DFT results

crystal  symmetry  system  functional  result
columbite-type MgNb2O6  -  hole transport  r²SCAN with spin–orbit coupling  Seebeck coefficient α for a doping density of 1e+18/cm³ at 600 K 817 uV/K; Seebeck coefficient α for a doping density of 1e+19/cm³ at 600 K 619 uV/K; Seebeck coefficient α for a doping density of 1e+20/cm³ at 600 K 421 uV/K; Seebeck coefficient α for a doping density of 1e+21/cm³ at 600 K 226 uV/K
monoclinic FePd8Au2  C2/m  -  r2SCAN  calculated Eg 0.00 eV
monoclinic SrLa2YSe4  P2/m  -  r²SCAN+rVV10  electron occupation of the 5d subshell per lanthanum atom 2.2; electron occupation of the 4f subshell per lanthanum atom 0.2; centre of gravity of the occupied La 4f states with respect to the Fermi energy -2.48 eV; electron occupation of the 4d subshell per yttrium atom 2.1; electron occupation of the 4p subshell per selenium atom 4.7; centre of gravity of the occupied Se 4p states with respect to the Fermi energy -4.55 eV
cubic AgMn2Te4  Fd-3m  -  r²SCAN+rVV10  mean atoms-in-molecules (AIM) basin volume for Ag 24.6 Å^3; mean atoms-in-molecules (AIM) basin volume for Mn 12.8 Å^3; mean atoms-in-molecules (AIM) basin volume for Te 35.2 Å^3